Computed values

tetragonal potassium hexaiodotellurate in P42/m by r2SCAN+rVV10 → magnetic moment 0.00 μB per formula unit